Simulation summary

r2SCAN+rVV10 gives amorphous Si40La37Al23 oxide (remark: a learned potential made the glass) a vibrational contribution to the entropy at room temperature of 2.18 k_B per atom and a zero-point vibrational energy (ZPVE) of 82.8 meV per atom. Measurements on CoSb (P63/mmc) find a standard entropy of 70.7 J/(mol K) (hexagonal, 298 K). PBEsol gives NiAs-type CoSb a third-law entropy at 298.15 K of 66.02 J/(mol K). r²SCAN gives tetragonal BaGeIrMg2 (P4/mmm, no. 123) a hull distance of 115 meV per atom, an atomization energy per atom of 3.72 eV/atom, a density of states at the Fermi level of 0.42 per eV per atom, a Sommerfeld constant without mass enhancement of 5.00 mJ/(mol K²), a ρ of 6.07 g/cm³ and an energy of formation including the spin-orbit interaction of -0.424 eV/atom. r2SCAN, harmonic predicts that monoclinic Ag2GaTe3 (Cc, no. 9) has a ratio of the frequencies just above and just below the lowest phonon gap in r2SCAN (1 for a gapless spectrum) of 1.19, a zero-point vibrational energy (ZPVE) from the r2SCAN meta-GGA of 19.9 meV per atom and a r2SCAN vibrational entropy at 298 K of 277.8 J/(mol K). r²SCAN gives orthorhombic La5N4O (Immm, no. 71) a hull distance of 2 meV per atom, an atomization energy per atom of 6.05 eV/atom, a density of states at the Fermi level of 0.18 per eV per atom, a Sommerfeld constant without mass enhancement of 4.2 mJ/(mol K²) and a ρ of 6.95 g/cm³. r²SCAN gives tetragonal AuHf4Zn (P4/mmm, no. 123) a hull distance of 0.0 meV per atom, an atomization energy per atom of 5.39 eV/atom, a density of states at the Fermi level of 0.55 per eV per atom, a Sommerfeld constant without mass enhancement of 7.68 mJ/(mol K²), a ρ of 13.59 g/cm³ and an energy of formation including the spin-orbit interaction of -0.345 eV/atom. r2SCAN+rVV10 gives tetragonal GaMnPSr (P4/nmm, no. 129) a hull distance of 124 meV per atom, an atomization energy per atom of 3.72 eV/atom, a density of states at the Fermi level of 0.43 per eV per atom, a Sommerfeld constant without mass enhancement of 4.08 mJ/(mol K²) and a ρ of 4.58 g/cm³. r²SCAN predicts that monoclinic Mo2PtRh2 (C2/c, no. 15) has a hull distance of 80 meV per atom, an atomization energy per atom of 5.78 eV/atom, a density of states at the Fermi level of 0.80 per eV per atom, a Sommerfeld constant without mass enhancement of 9.40 mJ/(mol K²), a ρ of 13.45 g/cm³ and an energy of formation including the spin-orbit interaction of -0.212 eV/atom. r²SCAN gives rhombohedral Cu8LaMg3 (R3m, no. 160) a hull distance of 31 meV per atom, an atomization energy per atom of 3.47 eV/atom, a density of states at the Fermi level of 0.60 per eV per atom, a Sommerfeld constant without mass enhancement of 16.9 mJ/(mol K²) and a ρ of 6.53 g/cm³. r²SCAN predicts that monoclinic IrO6Y2 (P2_1/c, no. 14) has a C_v(50 K) of 29.7 J/(mol K), a C_v(100 K) of 73.8 J/(mol K), a C_v(200 K) of 137.7 J/(mol K), a C_v(298 K) of 172.8 J/(mol K), a C_v(600 K) of 208.8 J/(mol K) and a C_v(1000 K) of 218.7 J/(mol K). r²SCAN predicts that Cu2Au7 (P-31m) has a hull distance of 27 meV per atom, an atomization energy per atom of 3.53 eV/atom, a density of states at the Fermi level of 0.27 per eV per atom, a Sommerfeld constant without mass enhancement of 5.67 mJ/(mol K²), a ρ of 16.96 g/cm³ and an energy of formation including the spin-orbit interaction of -0.010 eV/atom. r2SCAN+rVV10 gives melt-quenched amorphous Si0.78P0.22O2.11 (remark: a learned potential made the glass) a vibrational contribution to the entropy at room temperature of 1.72 k_B per atom and a zero-point vibrational energy (ZPVE) of 106 meV per atom.